Computed values

crystal & space group & method & extinction coefficient κ of the film at a wavelength of 193 nm & film n at 193 nm \\
\hline
SmGa3(BO3)4 & R32 & r²SCAN with the gap of HSE06, with independent particles & 0.00 & 2.03 \\